* Lu5GaS9 [P-1], magnesium-on-lutetium substitution, atomic position 2i: 0.25, 0.49, 0.01: r²SCAN with HSE06 band edges (remark: further charges may be stable) emission width at 300 K (electron capture at charge 0) 0.42 eV
* MgCdSi2As4 [I-4], arsenic vacancy: r²SCAN with HSE06 band edges emission width at 300 K (electron capture at charge 0) 0.30 eV
* maricite-type AgMgVO4, lithium-on-magnesium substitution: r²SCAN with HSE06 band edges (remark: further charges may be stable) emission width at 300 K (electron capture at charge 0) 0.54 eV
* Li2GeO3 [Cmc21], Cl on O's site, site 8b at 0.15 0.18 0.4: r²SCAN with HSE06 band edges emission width at 300 K (hole capture at charge -1) 0.74 eV
* Cd5TeS4 [I-4m2], interstitial S: r²SCAN+rVV10 with HSE06 band edges emission width at 300 K (electron capture at charge +1) 0.36 eV
* 1T-SnS2, interstitial sulfur: r²SCAN+rVV10 with HSE06 band edges emission width at 300 K (electron capture at charge +1) 0.31 eV
* BaSF [C2/m], oxygen-on-fluorine substitution: r²SCAN with HSE06 band edges (remark: further charges may be stable) emission width at 300 K (electron capture at charge 0) 0.48 eV
* Ca2Al2O5 [Ima2], oxygen vacancy, direct coordinates 0.01 0.75 0.24, Wyckoff symbol 8c: DD-RSH-CAM (remark: further charges may be stable) emission width at 300 K (hole capture at charge +1) 0.83 eV
* CdZnO2 [Pna21], N on O's site, site 4a at 0.1 0.14 0.41: r²SCAN with HSE06 band edges emission width at 300 K (hole capture at charge -1) 0.34 eV
* perovskite LaRhO3, chlorine-on-oxygen substitution, 8d: 0.2, 0.55, 0.7: r²SCAN with HSE06 band edges emission width at 300 K (hole capture at charge 0) 0.29 eV
* NaPO3 [P-1], sodium vacancy, atomic position 2i: 0.06, 0.25, 0.28: r²SCAN with HSE06 band edges (remark: further charges may be stable) emission width at 300 K (electron capture at charge 0) 0.92 eV
* Mg3HgTe4 [P-43m], N on Te's site: r²SCAN+rVV10 with HSE06 band edges emission width at 300 K (electron capture at charge 0) 0.39 eV
* Mg3TeSe2 [Cc], interstitial selenium: r²SCAN+rVV10 with HSE06 band edges emission width at 300 K (hole capture at charge -2) 0.45 eV
* Cu2ZnSiSe4 [Pmn21], P on Si's site: r²SCAN with HSE06 band edges emission width at 300 K (hole capture at charge 0) 0.27 eV
* WMoSe2S2 [P-6m2], chromium-on-tungsten substitution: r²SCAN+rVV10 with HSE06 band edges emission width at 300 K (hole capture at charge -1) 0.22 eV
* Mg3Al14O24 [Cm], beryllium-on-aluminum substitution, position 2a, x/a = 0.67, y/b = 0, z/c = 0.67: r²SCAN with HSE06 band edges (remark: further charges may be stable) emission width at 300 K (electron capture at charge 0) 0.86 eV
* ZnO [P6_3mc], zinc vacancy, Wyckoff site 2b, x = 1/3, y = 2/3, z = 0.83: r²SCAN with HSE06 band edges (remark: further charges may be stable) emission width at 300 K (hole capture at charge -2) 0.32 eV
* YScO3 [P63cm], Mg on Sc's site: r²SCAN with HSE06 band edges emission width at 300 K (electron capture at charge 0) 0.68 eV
* Sr3ZnPtO6 [R-3c], cobalt-on-zinc substitution: r²SCAN with HSE06 band edges emission width at 300 K (electron capture at charge +1) 0.51 eV
* low-pressure Mg3BN3, beryllium-on-boron substitution: r²SCAN with HSE06 band edges (remark: further charges may be stable) emission width at 300 K (electron capture at charge 0) 0.46 eV
* CdGeN2 [I-42d], nitrogen vacancy: r²SCAN with HSE06 band edges emission width at 300 K (electron capture at charge +2) 0.41 eV
* Ca4TiN4 [P-1], calcium-on-titanium antisite defect: r²SCAN with HSE06 band edges (remark: further charges may be stable) emission width at 300 K (electron capture at charge -1) 0.39 eV
* Cu2CdSiSe2S2 [C2], phosphorus-on-silicon substitution: r²SCAN with HSE06 band edges emission width at 300 K (hole capture at charge 0) 0.32 eV
* alpha-MgSO4, aluminum-on-magnesium substitution: r²SCAN with HSE06 band edges (remark: further charges may be stable) emission width at 300 K (hole capture at charge 0) 1.18 eV
* DyMoO4Cl [C2/m], chlorine-on-oxygen antisite defect, Wyckoff 8j, x = 0.2, y = 0.31, z = 0.15: r²SCAN with HSE06 band edges emission width at 300 K (hole capture at charge 0) 0.65 eV
* 4M-YSeF, nitrogen-on-selenium substitution, reduced coordinates (0.59, 0.25, 0.77), position 2e: r²SCAN with HSE06 band edges emission width at 300 K (electron capture at charge 0) 0.46 eV
* antifluorite K2PtCl6, strontium-on-potassium substitution: r²SCAN+rVV10 with HSE06 band edges (remark: further charges may be stable) emission width at 300 K (hole capture at charge 0) 0.55 eV
* CsYCdSe3 [Cmcm], cesium-on-cadmium antisite defect: r²SCAN+rVV10 with HSE06 band edges emission width at 300 K (electron capture at charge 0) 0.45 eV
* AgZnPS4 [Pna2_1], cobalt-on-zinc substitution: r²SCAN with HSE06 band edges (remark: further charges may be stable) emission width at 300 K (hole capture at charge -1) 0.29 eV
* tetragonal YNbO4 [I4_1/a], interstitial yttrium: r²SCAN with HSE06 band edges (remark: further charges may be stable) emission width at 300 K (hole capture at charge +2) 0.65 eV
* Mg3ZnO4 [Cmmm], interstitial O: r²SCAN with HSE06 band edges emission width at 300 K (hole capture at charge -2) 0.79 eV
* BiSnSbO6 [P312], silicon-on-antimony substitution: r²SCAN with HSE06 band edges (remark: further charges may be stable) emission width at 300 K (electron capture at charge 0) 0.71 eV